r2SCAN+U gives cobalt palladium oxide (Co2Pd2O7) in Fd-3m, No. 227 a d(log moment)/d(log volume) of 1.07 and a bulk modulus −V(∂P/∂V) of 179 GPa.

PET-MAD-S 1.6 (machine-learned potential) gives scandium molybdenum nitride (ScMoN2) in Pmm2, No. 25 a lowest Γ-point phonon frequency excluding acoustic modes (imaginary reported as negative) of 223.1 1/cm.

r2SCAN+rVV10 gives K2Cu(C2O4)2·4H2O in P2_1/c, No. 14 an energy above the hull (EAH) of 51 meV per atom, a cohesive energy of 4.60 eV atom⁻¹ and a volumetric mass density of 2.30 g/cm3.

HSE06 predicts that C8H9I3O2Te in P-1, No. 2 has a calculated lowest direct bandgap of 2.37 eV, a calculated band gap with SOC of 2.10 eV and a calculated direct gap E_g,dir with spin-orbit coupling included of 2.27 eV.

HSE06 gives TlHSO4 in P2_1/m, No. 11 a calculated lowest direct bandgap of 5.93 eV, a calculated band gap with SOC of 5.61 eV and a calculated direct gap E_g,dir with spin-orbit coupling included of 5.68 eV.

r2SCAN predicts that CoPt5As in P4/mmm has a shear modulus μ of 75.7 GPa, an E-modulus of 203 GPa, a ν of 0.34, a volumetric mass density of 16.9 g/cm3, a bulk modulus −V(∂P/∂V) of 216 GPa and a Ranganathan–Ostoja-Starzewski anisotropy index of 0.41.

r2SCAN gives TbKP4O12 in P2_1, No. 4 a number of electrons in occupied 3p states per K atom of 6.0, an occupied K 3p band center relative to the valence band maximum of -10.77 eV, a number of electrons in occupied 5d states per Tb atom of 1.1, an occupied Tb 5d band center relative to the valence band maximum of -3.73 eV, a number of electrons in occupied 3p states per P atom of 1.1 and an occupied P 3p band center relative to the valence band maximum of -5.73 eV.

r2SCAN+rVV10 gives C20H32Cl9In3P4 in P1, No. 1 a number of electrons in occupied 5s states per In atom of 0.9, an occupied In 5s band center relative to the valence band maximum of -6.31 eV, a number of electrons in occupied 5p states per In atom of 1.5, a number of electrons in occupied 2p states per C atom of 3.3, a number of electrons in occupied 3p states per P atom of 2.9 and a number of electrons in occupied 1s states per H atom of 0.6.

r2SCAN+U predicts that Mn3Cr3Nb2O16 in P1 has a bulk modulus K of 132 GPa.

r2SCAN predicts that MnLaAsO6 in P312, No. 149 has a net magnetic moment μ of 0.33 Bohr magnetons per atom.

r2SCAN predicts that the (001) surface plane of calcium titanium oxide (Ca2TiO4) in Fddd, No. 70 (top layer 2 O, then Ca2Ti) has a filled surface-state level above E_v of 0.59 eV and an azimuthally averaged tensile surface stress of 0.7 N/m.

r2SCAN+rVV10 gives C20H30N2O6P2 in P-1, No. 2 an a-axis hole mass m_h,a of 2.1 m_0.